With r2SCAN, we obtain for Ag3Na2KO6 (#12) a density of 5.018 g/cm³, a mean distance to the nearest neighbour of 2.158 Å, a lattice constant a of 8.917 Å, a lattice constant b of 11.33 Å, a lattice constant c of 7.319 Å and a β of the conventional cell of 115.4 °. Calculations on In4La3Ge (#140) with r2SCAN yield a states at the Fermi level of 0.72 per eV per atom. With r²SCAN with HSE06 band edges, we obtain for a phosphorus-for-zirconium substitution (P_{Zr}) in ordered Hf0.5Zr0.5O2 (#65) a zero phonon line (hole capture at charge -1) of 2.99 eV, a relaxation energy (hole capture at charge -1) of 1.37 eV, a mean phonon energy (hole capture at charge -1) of 73 meV, a lower bound on the Huang Rhys factor (hole capture at charge -1) of 18.8, a classical barrier to nonradiative capture (hole capture at charge -1) of 0.47 eV and an emission peak if radiative (hole capture at charge -1) of 1.61 eV. Calculations on NpCe3K3S8 (#166) with r²SCAN+rVV10 yield a volume of 29 Å³/atom.